Task: estimate the DFT-r2SCAN result for hexagonal Cu2Ni3Y [P6/mmm, #191].
Answer: energy above hull 6 meV/atom, cohesive energy 4.56 eV/atom, states at Fermi level 0.65 per eV per atom, unenhanced Sommerfeld coefficient 9.18 mJ/(mol K²) and density 7.95 g/cm³

Q: What does DFT-r2SCAN give for orthorhombic Mn2Si [Immm, #71]?
A: The energy above hull is 128 meV/atom, the cohesive energy is 3.93 eV/atom, the states at Fermi level is 0.49 per eV per atom, the unenhanced Sommerfeld coefficient is 3.45 mJ/(mol K²) and the density is 6.02 g/cm³.
Measurements on Mn2Si (phase not stated) find a density of 6.2 g/cm³ (288 K).

Q: What does DFT-r2SCAN give for tetragonal Ru3NiY4 [I4/mmm, #139]?
A: The energy above hull is 14 meV/atom, the cohesive energy is 5.33 eV/atom, the states at Fermi level is 0.50 per eV per atom, the unenhanced Sommerfeld coefficient is 9.36 mJ/(mol K²) and the density is 7.65 g/cm³.

Q: What does DFT-r2SCAN give for hexagonal In3AuY3Ge2 [P-62m, #189]?
A: The energy above hull is 47 meV/atom, the cohesive energy is 4.13 eV/atom, the states at Fermi level is 0.55 per eV per atom, the unenhanced Sommerfeld coefficient is 11.79 mJ/(mol K²), the density is 7.70 g/cm³ and the formation energy with spin-orbit coupling is -0.719 eV/atom.

Task: estimate the DFT-r2SCAN result for hexagonal Ag3Cu2Sr [P6/mmm, #191].
Answer: energy above hull 73 meV/atom, cohesive energy 3.12 eV/atom, states at Fermi level 0.40 per eV per atom, unenhanced Sommerfeld coefficient 5.64 mJ/(mol K²) and density 7.72 g/cm³

Task: estimate the DFT-r2SCAN result for rhombohedral Co13Fe4Y2 [R3m, #160].
Answer: energy above hull 62 meV/atom, cohesive energy 4.74 eV/atom, states at Fermi level 0.76 per eV per atom, unenhanced Sommerfeld coefficient 34.0 mJ/(mol K²) and density 7.92 g/cm³

Task: estimate the DFT-r2SCAN result for SrC8 [P6/mmm].
Answer: energy above hull 7 meV/atom, cohesive energy 7.02 eV/atom, states at Fermi level 0.22 per eV per atom, unenhanced Sommerfeld coefficient 4.59 mJ/(mol K²) and density 2.93 g/cm³

Task: estimate the r2SCAN+rVV10 result for monoclinic SnInSb [Cm, #8].
Answer: energy above hull 137 meV/atom, cohesive energy 2.97 eV/atom, states at Fermi level 0.38 per eV per atom, unenhanced Sommerfeld coefficient 2.67 mJ/(mol K²), density 7.18 g/cm³ and formation energy with spin-orbit coupling 0.003 eV/atom

Task: estimate the r2SCAN+rVV10 result for orthorhombic ZrLa3As4 [Cmmm, #65].
Answer: energy above hull 53 meV/atom, cohesive energy 5.53 eV/atom, states at Fermi level 0.27 per eV per atom, unenhanced Sommerfeld coefficient 5.04 mJ/(mol K²) and density 6.30 g/cm³

Task: estimate the DFT-r2SCAN result for tetragonal Mo4W5Nb [P4/mmm, #123].
Answer: energy above hull 25 meV/atom, cohesive energy 6.90 eV/atom, states at Fermi level 0.46 per eV per atom, unenhanced Sommerfeld coefficient 11.0 mJ/(mol K²), density 14.51 g/cm³ and formation energy with spin-orbit coupling -0.013 eV/atom

Q: What does DFT-r2SCAN give for trigonal YbLi3Sb2 [P-3m1, #164]?
A: The energy above hull is 0.0 meV/atom, the cohesive energy is 2.86 eV/atom, the states at Fermi level is 0.73 per eV per atom, the unenhanced Sommerfeld coefficient is 10.32 mJ/(mol K²), the density is 5.66 g/cm³ and the formation energy with spin-orbit coupling is -0.900 eV/atom.

Q: What does DFT-r2SCAN give for tetragonal Pt3MgBa2Ge4 [P-4m2, #115]?
A: The energy above hull is 86 meV/atom, the cohesive energy is 4.57 eV/atom, the states at Fermi level is 0.48 per eV per atom, the unenhanced Sommerfeld coefficient is 11.4 mJ/(mol K²), the density is 9.07 g/cm³ and the formation energy with spin-orbit coupling is -0.726 eV/atom.